When RhCu7 (space group P-6m2) is calculated with PET-OMat-S (machine-learned potential), the unit cell volume (Z = 1) is 107.2 Å³. When BaPbPBr (space group Pmm2) is calculated with AM05, the unit cell volume (Z = 1) is 177.6 Å³. When ZrCuCd (space group P4/nmm) is calculated with DFT (r2SCAN), the unit cell volume is 109.1 Å³ and the number of formula units Z is 2. We ran DFT-PBE on VMoO2 (space group P-3m1) (remark: doubtful) and found that its unit cell volume is 38.68 Å³, its number of formula units Z is 1 and its volume per atom is 9.669 Å³.